LaIrCuZn (space group R3m)
functional: r²SCAN
DOS at the Fermi level: 0.53 per eV per atom

Ba₆As₃O (space group Cmc2₁, #36)
functional: r2SCAN+rVV10
DOS at the Fermi level: 0.27 per eV per atom

ordered Zr₁.₅Ti₀.₅Sn (space group Ibam, #72)
functional: r²SCAN
DOS at the Fermi level: 0.58 per eV per atom

Ag₂Au₉Zn₄ (space group P3̄m1, #164)
functional: r²SCAN
DOS at the Fermi level: 0.28 per eV per atom

Ni₃PdSi₄ (space group P2₁/m, #11)
functional: r²SCAN
DOS at the Fermi level: 0.27 per eV per atom

Zr3CuZn2 (space group P4/mmm)
functional: r²SCAN
DOS at the Fermi level: 0.90 per eV per atom

CaAgAu₂Ga (space group I4̄m2, #119)
functional: r²SCAN
DOS at the Fermi level: 0.34 per eV per atom

NbRh₆In₅ (space group Cmmm, #65)
functional: r²SCAN
DOS at the Fermi level: 0.38 per eV per atom

HfNiRhIr (space group Pmmm, #47)
functional: r²SCAN
DOS at the Fermi level: 0.76 per eV per atom

CuInPoSe (space group I2₁2₁2₁, #24)
functional: r2SCAN+rVV10
DOS at the Fermi level: 0.004 per eV per atom

Zr₂TiIr₃ (space group Immm, #71)
functional: r²SCAN
DOS at the Fermi level: 0.31 per eV per atom

NbMoNi14 (space group P4/mmm)
functional: r²SCAN
DOS at the Fermi level: 1.00 per eV per atom